Computed values

B₄Mn₃MoV₂ (#38) was studied in r2SCAN, where its total magnetic moment equals 5.99 μB/formula unit.

CaH₂ (#225) was studied in r²SCAN+rVV10, where its total spin moment per formula unit equals 0.00 μB.

Within r²SCAN+U, FeNi₂O₆Ta (#146) is found to have a net moment per formula unit of 0.00 μB.

Within AM05, Cs2KVBr6 (Fm-3m) is found to have a total magnetic moment of 2.0 μB per formula unit.

Within PBEsol, MgMn₃S₄ (#115) is found to have a net magnetic moment of 0.00 μB/formula unit.

Within r2SCAN, ThS (Fm-3m) is found to have a magnetic moment of 0.00 μB/formula unit.

Within LDA, WFe (Cmmm) is found to have a total spin moment of 0.00 μB per formula unit.

BeSO4 (I-4) was studied in r²SCAN+rVV10, where its total spin moment per formula unit equals 0.00 μB.

pyrite-type MnS₂ was studied in PBE+U (remark: in its own antiferromagnetic order), where its net magnetic moment equals 0.00 μB per formula unit.

Br₂Ca₃Cu₂O₄ (#139) was studied in r²SCAN+U+rVV10, where its total spin moment per formula unit equals 0.00 μB.

Pb₃SiV₃Zr₂ (#189) was studied in PBE, where its net magnetic moment equals 0.02 μB/formula unit.

Within r2SCAN, NaLaS2 (C2/m) is found to have a total magnetic moment per formula unit of 0.00 μB.